FeIrBr6 [#163], temp. 300 K; r2SCAN+U+rVV10; lattice contribution to the thermal conductivity along a within one grain of size 100 nm: 2.7 W m-1 K-1; κL ∥ b (within one 100 nm grain): 2.7 W m-1 K-1; κL along c in a single 100 nm grain: 0.51 W m-1 K-1
C2H6S2 [#14]; r2SCAN+rVV10; electron effective mass along a direction 7° from [001]: 1.4 m0; electron effective mass along b: 3.2 m0; me* at 7° from the (100) plane normal: 3.5 m0
Ta3Sc2Zn [P4/mmm]; GGA-PBEsol; B0: 131 GPa
Ra2Sr2Sb2O [#139]; r2SCAN+rVV10; electric field gradient Vzz at Sb: 0.31 ×10²¹ V/m²; EFG asymmetry (Sb): 0.00; Sb quadrupolar coupling constant CQ (absolute value): 4.07 MHz; highest nuclear quadrupole resonance frequency of antimony: 1.22 MHz; electric field gradient Vzz at O: 2.01 ×10²¹ V/m²; EFG asymmetry (O): 0.00